DFT results

Formula & Space group & System & Theory & Thermopower at 600 K for a doping level of 1e+18 cm⁻³ [uV/K] & Thermopower at 600 K for a doping level of 1e+19 cm⁻³ [uV/K] & Thermopower at 600 K for a doping level of 1e+20 cm⁻³ [uV/K] & Thermopower at 600 K for a doping level of 1e+21 cm⁻³ [uV/K] \\
\hline
Cu6TaNbS8 & P-4m2 & holes & HSE06+SOC & 690 & 492 & 299 & 125 \\
chalcopyrite lithium indium selenide & I-42d, No. 122 & holes & r²SCAN+SOC & 648 & 451 & 262 & 109 \\